When Ca₃IrZn₂ [No. 62] is calculated with r²SCAN, the cell volume V is 610.3 Å³ and the number of formula units Z is 4.

When SbGaSe2Te [Cm] is calculated with r²SCAN+D3(BJ), the cell volume V is 281.7 Å³ and the number of formula units Z is 2.

When Sn₅Si₇ [No. 8] is calculated with PET-MAD-S 1.6 (machine-learned potential), the cell volume V (Z = 2) is 620.2 Å³.

We ran PET-OMat-S (machine-learned potential) on Li₈Na₄HgPb₃ [No. 221] and found that its cell volume V is 346.7 Å³ and its number of atoms in the cell is 16.

We ran r²SCAN on CdMnS₂ [No. 8] and found that its cell volume V is 188.0 Å³ and its number of atoms in the cell is 8.

When cubic Na₂S is calculated with r²SCAN-L, the cell volume V is 270.2 Å³, the number of atoms in the cell is 12 and the volume per atom is 22.52 Å³.

We ran r²SCAN+U+rVV10 on Rb2AgVBr6 [C2/m] and found that its cell volume V is 616.4 Å³ and its number of formula units Z is 2.

We ran MACE-MPA-0 (machine-learned potential) on InGaAlSb₃ [No. 156] and found that its cell volume V (6 atoms) is 191.1 Å³ and its volume per atom is 31.85 Å³.